HfGeO4 (space group I41/a, tetragonal) by r2SCAN+rVV10 → unit cell volume 246.2 Å³, number of formula units Z 4
ZrNiBi (space group F-43m) by HISS → unit cell volume (Z = 4) 237.2 Å³
Be2CuGaSe4 (space group I-42m, tetragonal) by revTPSS → unit cell volume (16 atoms) 311.1 Å³
GeSi7 (space group R3m, rhombohedral) by MACE-MPA-0 (machine-learned potential) → unit cell volume (hexagonal axes) 498.1 Å³, number of formula units Z 3
CuAu-ordered InGaP2 (space group P-4m2) by GFN1-xTB (tight binding) → unit cell volume 96.24 Å³, number of formula units Z 1, volume per atom 24.06 Å³
Hf3Mn2Ir (space group P-3m1, trigonal) by r²SCAN → unit cell volume (Z = 1) 106.0 Å³, volume per atom 17.66 Å³
Cd2SnSiP4 (space group I-4, tetragonal) by r²SCAN → unit cell volume (16 atoms) 373.1 Å³
HfTiFe3Sb2 (space group P1, triclinic) by HSE → unit cell volume 316.9 Å³, number of formula units Z 3
LaYTe2 (space group R3m, rhombohedral) by r2SCAN+rVV10 → unit cell volume (hexagonal axes, 12 atoms) 378.1 Å³
HfAu4Zn (space group F-43m, cubic) by r²SCAN → unit cell volume (Z = 4) 451.0 Å³
Mg2Zn3 (space group R-3m, rhombohedral) by GGA-PBEsol → unit cell volume (hexagonal axes) 259.3 Å³, number of formula units Z 3
HfZr2TiN4 (space group Pmmm, orthorhombic) by MACE-MPA-0 (machine-learned potential) → unit cell volume (8 atoms) 92.38 Å³
quartz (SiO2) (space group P3221, trigonal) by non-SCC DFTB (tight binding) → unit cell volume 110.6 Å³, number of atoms in the cell 9
Bi2Zn13SnO8F24 (space group P2/m, monoclinic) by r2SCAN+rVV10 → unit cell volume (48 atoms) 561.1 Å³, volume per atom 11.69 Å³
ZrRh (space group Pnma) by DFT-LDA → unit cell volume (8 atoms) 138.6 Å³, volume per atom 17.32 Å³
SiGe2P4 (space group P21/m, monoclinic) by r²SCAN → unit cell volume 319.4 Å³, number of formula units Z 2
In5GaP3As3 (space group Cm, monoclinic) by PET-OMAD-S (machine-learned potential) → unit cell volume (24 atoms) 620.6 Å³, volume per atom 25.86 Å³
Hf2CN (space group C2/m, monoclinic) by r²SCAN → unit cell volume (16 atoms) 191.5 Å³, volume per atom 11.97 Å³
Ba2Ag2S2Se (space group C2/m, monoclinic) by r²SCAN → unit cell volume 399.3 Å³, number of formula units Z 2, volume per atom 28.52 Å³
K4ZnBiSb (space group R3m, rhombohedral) by DFT-LDA → unit cell volume (hexagonal axes) 833.0 Å³, number of formula units Z 3
BeCu2SnS4 (space group I-42m, tetragonal) by PET-OMAD-S (machine-learned potential) → unit cell volume (16 atoms) 286.6 Å³
CdHfF6 (space group Fm-3m) by r²SCAN → unit cell volume (Z = 4) 600.3 Å³
ZrAg5 (space group P4/mmm) by EAM (force field) → unit cell volume (6 atoms) 109.2 Å³, volume per atom 18.20 Å³
hcp Ir (space group P63/mmc, hexagonal) by r²SCAN → unit cell volume 28.52 Å³, number of atoms in the cell 2, volume per atom 14.26 Å³
CsCN (space group Pmmn) by r2SCAN+D3(BJ)-ATM → unit cell volume 185.5 Å³, number of formula units Z 2, volume per atom 30.92 Å³
Li4Cr2Si3O10 (space group C2/c, monoclinic) by r2SCAN+U → unit cell volume (76 atoms) 826.9 Å³
Rb2TeSeS4 (space group P1, triclinic) by r²SCAN → unit cell volume 254.0 Å³, number of atoms in the cell 8
RuZn6 (space group Fm-3m, cubic) by PET-OMat-S (machine-learned potential) → unit cell volume 432.6 Å³, number of formula units Z 4, volume per atom 15.45 Å³
MgZrAs2Se6 (space group Pmc21, orthorhombic) by r2SCAN+rVV10 → unit cell volume 512.8 Å³, number of atoms in the cell 20
HfZr5In4 (space group P4/mmm, tetragonal) by r²SCAN → unit cell volume 222.5 Å³, number of formula units Z 1, volume per atom 22.25 Å³
Mg3CoNiAl (space group F-43m, cubic) by r²SCAN → unit cell volume 1534 Å³, number of formula units Z 16
Zr2VN3 (space group P-3m1) by PET-OMAD-S (machine-learned potential) → unit cell volume 63.85 Å³, number of atoms in the cell 6